BaGa₃SCl₃ [Pm3̄m] by r²SCAN+D3 → volume of the unit cell 227.2 Å³, number of atoms in the cell 8
Pt-Pb compound PtPb₂ [I4/mmm] by r²SCAN → unit cell volume (Z = 2) 152.9 Å³, volume per atom 25.48 Å³
Ta-Nb-W-Ru compound TaNbWRu [P4mm] by SevenNet-0 (machine-learned potential) → unit cell volume 67.89 Å³, number of formula units Z 1, volume per atom 16.97 Å³
Ti2TaRu3 [P4/mmm] by PET-OMat-S (machine-learned potential) → conventional cell volume (Z = 1) 90.36 Å³, volume per atom 15.06 Å³
Fe-Co-Pt compound FeCo₃Pt [P2₁/m] by EAM (force field) → unit cell volume (Z = 2) 117.2 Å³
Mg₃Cu₂O₄Cl₂ [I4/mmm] by r²SCAN+D3(BJ) → unit cell volume (Z = 2) 279.8 Å³, volume per atom 12.72 Å³
tricarbon disulfide (C₃S₂) [Cmce] by optPBE-vdW → unit cell volume 442.9 Å³, number of formula units Z 4
Hf₆CO [P3̄1c] by r²SCAN → cell volume V (16 atoms) 281.9 Å³
indium gallium nitride (In₄GaN₅) [Imm2] by PET-OMat-S (machine-learned potential) → cell volume (20 atoms) 303.2 Å³
Ba₃LaAlGeO₈ [P2₁/m] by r²SCAN → conventional cell volume 449.1 Å³, number of formula units Z 2
Zr₂TaNbO₈F₂ [P2] by SevenNet-l3i5 (machine-learned potential) → unit-cell volume 193.8 Å³, number of atoms in the cell 14, volume per atom 13.84 Å³
strontium iridium germanide (SrIrGe) [P6̄m2] by r²SCAN → cell volume (Z = 1) 71.19 Å³